Calculated properties

Formula & Symmetry & Theory & Lead of the best altermagnetic order over the best other [meV per magnetic atom] \\
\hline
orthorhombic perovskite CuO$_3$Se & - & r²SCAN+U+rVV10 & -5.8 \\
monoclinic FLiMnMoO$_4$ & Cc & r2SCAN & -2.7 \\